First-principles data

Ti4Cu2O [Fd-3m] / r²SCAN / field gradient Vzz (Cu): -0.03 ×10²¹ V/m² / field gradient Vzz (O): 0.45 ×10²¹ V/m² / field gradient's asymmetry (O): 0.00 / quadrupole coupling size (O): 0.276 MHz / highest NQR line (O): 0.083 MHz
trigonal tin cadmium selenide SnCdSe2 [P3m1], in the unit cell of PbCdSe2 / B1WC / computed smallest direct gap: 1.601 eV
film of Li(111) (Im-3m) on Ca2PI(0001) (R-3m) / r²SCAN+rVV10 with HSE06 band edges (remark: this method failed a lab check: a barrier's change between two metals on one substrate) / electron barrier: 0.613 eV / hole barrier: 1.71 eV
triclinic C2H9CoNO7P2 [P-1] / r²SCAN+U+rVV10 / elastic constant (C45): -1.8 GPa / elastic constant (C46): -2.4 GPa / elastic constant (C56): -5.6 GPa